DFT results

Calculations on a vertical WSeS/SnS2 heterostructure of monolayers with r²SCAN+rVV10 with HSE06 band edges yield an electron barrier from the lower sheet into the upper of 0.906 eV.
With r²SCAN+rVV10 with HSE06 band edges, we obtain for a vertical WSe2/WSSe heterostructure of monolayers an electron barrier from the lower sheet into the upper of -0.195 eV.
Calculations on YOI on ZrNBr with r²SCAN+rVV10 with HSE06 band edges yield an electron barrier from the lower sheet into the upper of 2.03 eV.
Calculations on a vertical PtSSe/phosphorene heterostructure of monolayers with r²SCAN+rVV10 with HSE06 band edges yield an electron barrier from the lower sheet into the upper of -0.0263 eV.
With r²SCAN+rVV10 with HSE06 band edges, we obtain for a vertical PtTe2/HgI2 heterostructure of monolayers an electron barrier from the lower sheet into the upper of -0.112 eV.
Calculations on a vertical Bi2Se3/InSe heterostructure of monolayers with r²SCAN+rVV10 with HSE06 band edges yield an electron barrier from the lower sheet into the upper of -1.35 eV.
With r²SCAN+rVV10 with HSE06 band edges, we obtain for MoTeSe on ZrS2 an electron barrier from the lower sheet into the upper of 0.748 eV.
Calculations on Mo0.75W0.25Te2 on MgAl2Se4 with r²SCAN+rVV10 with HSE06 band edges yield an electron barrier from the lower sheet into the upper of -0.353 eV.
Calculations on a vertical phosphorene/antimonene heterostructure of monolayers with r²SCAN+rVV10 with HSE06 band edges yield an electron barrier from the lower sheet into the upper of -0.306 eV.